| compound | symmetry | functional | energy above the hull (EAH) [meV per atom] | atomisation energy per atom [eV atom⁻¹] | DOS(EF) [per eV per atom] | γ_bare [mJ/(mol K²)] | D_calc [g/cm^3] |
|---|---|---|---|---|---|---|---|
| RhNi3 | I4/mmm, #139 | DFT-r2SCAN | 2 | 4.85 | 1.09 | 10.24 | 10.06 |